DFT results

| Compound | Symmetry | System | Functional | Change in distance of the outermost Al atoms from the slab midplane on relaxation [Å] |
|---|---|---|---|---|
| Al9Co2Eu (11-20) surface | P6/mmm, hexagonal | half a layer of Al termination above 2 Al and EuCo2Al3 | DFT (r2SCAN) | -0.20 |